DFT results

Within HSE06@PBE, Li$_{3}$Sb (Fm$\bar{3}$m) is found to have a calculated band gap of 1.19 eV. Measurements on it find a band gap of 1.25 eV (β).